Task: estimate the DFT-r2SCAN result for NaPd$_{2}$CuZn$_{2}$ (space group Cmmm, orthorhombic).
Answer: unit-cell volume (Z = 2) 196.2 Å³

Task: estimate the DFT-r2SCAN result for Cs$_{3}$FBr$_{2}$ (space group P-3m1, trigonal).
Answer: cell volume V (6 atoms) 241.2 Å³

Q: What does DFT-r2SCAN give for NiAu$_{5}$In$_{2}$ (space group Pmm2, orthorhombic)?
A: The volume of the conventional unit cell is 139.7 Å³ and the number of atoms in the cell is 8.

Task: estimate the DFT-r2SCAN result for NaLiCO$_{3}$ (space group P-6, hexagonal).
Answer: unit cell volume (Z = 9) 581.0 Å³ and volume per atom 10.76 Å³